Computed values

Ti2Nb4Mo8AlAg (space group C2/m)
functional: r2SCAN
energy relative to the composition-weighted average of TiNb2Mo4Al and TiNb2Mo4Ag in their R-3m forms: -4.198 meV per atom